La5Zn2Ga (I4/mcm) | r²SCAN | volume: 29.7 Å³ per atom
cubic Ru-Ni-Zn-Ga compound RuNiZnGa (F-43m) | rVV10 | volume: 13.3 Å³ per atom
trigonal barium hydrogen sulfide (P-3m1) | r2SCAN+rVV10 | volume: 24.6 Å³ per atom
monoclinic yttrium manganese iron oxide (Y2MnFeO6) (P2_1/c) | r2SCAN+U | volume: 11.3 Å³ per atom